DFT results

We ran r²SCAN+D4 on KB3O5 (space group P21/c) and found that its cell volume is 1285 Å³, its number of formula units Z is 12 and its volume per atom is 11.90 Å³.
When In4AlP5 (space group Imm2, no. 44) is calculated with r²SCAN+D3(BJ), the unit cell volume is 485.4 Å³, the number of atoms in the cell is 20 and the volume per atom is 24.27 Å³.
We ran DFT (LDA) on ScAlN2 (space group Pmc21, no. 26) and found that its cell volume V is 90.57 Å³ and its number of formula units Z is 2.
When Ga2GeS (space group R-3m, no. 166) is calculated with PET-OMat-S (machine-learned potential), the volume of the conventional unit cell (hexagonal axes, Z = 3) is 229.8 Å³.
When β-HfB2O5 is calculated with BLYP, the conventional cell volume is 285.1 Å³ and the number of formula units Z is 4.
We ran PET-OMat-S (machine-learned potential) on AuCuGa4 (space group P4/mmm, no. 123) and found that its unit-cell volume is 108.8 Å³ and its number of atoms in the cell is 6.
We ran r²SCAN+rVV10 on TlBaScBr6 (space group P21) and found that its conventional cell volume is 580.5 Å³ and its number of atoms in the cell is 18.
When TaCuAl2 (space group I4/mmm, no. 139) is calculated with DFT-PBE, the unit-cell volume (Z = 2) is 124.8 Å³.
We ran DFT-PBEsol on Co3AgAu2Sb6 (space group R-3) and found that its cell volume V (hexagonal axes, 36 atoms) is 698.3 Å³ and its volume per atom is 19.40 Å³.
When GeSi (space group I4/mmm, no. 139) is calculated with DFT (LDA), the cell volume V is 68.38 Å³ and the number of formula units Z is 2.
When Cs2InBiCl6 (space group Fm-3m) is calculated with DFT-PBEsol, the unit-cell volume (40 atoms) is 1398 Å³.
We ran r²SCAN+rVV10 on AgCr2S4 (space group R3m, no. 160) and found that its conventional cell volume (hexagonal axes) is 372.5 Å³ and its number of formula units Z is 3.
When UB4 (space group P4/mbm, no. 127) is calculated with B3LYP, the cell volume (20 atoms) is 208.0 Å³.
When GeSi5N8 (space group Pm) is calculated with GFN1-xTB (tight binding), the unit cell volume is 161.9 Å³ and the number of formula units Z is 1.
When YCo2Ge2 (space group I4/mmm, no. 139) is calculated with DFT (r2SCAN), the cell volume is 157.9 Å³ and the number of atoms in the cell is 10.
We ran DFT (r2SCAN) on BaPa3N3Te (space group P4/nmm, no. 129) and found that its cell volume V is 377.1 Å³, its number of atoms in the cell is 16 and its volume per atom is 23.57 Å³.